Simulation summary

With DFT (r2SCAN), we obtain for MnNi6Rh5 (space group Immm) a states at the Fermi level per eV per atom of its element (Mn 3d) of 0.35, a states at the Fermi level per eV per atom of its element (Ni 3d) of 0.73 and a states at the Fermi level per eV per atom of its element (Rh 4d) of 0.91.

Calculations on Tl3MoCl7 (space group Cm) with r2SCAN+U+rVV10 yield a mean Bader charge (Tl) of 0.77 e, a mean Bader charge (Mo) of 1.99 e and a mean Bader charge (Cl) of -0.61 e.